r2SCAN with HSE06 band edges run on Ti3Ga deposited on Si(111) (remark: this method failed its lab check) finished: electron barrier = 0.41 eV, hole barrier = 0.71 eV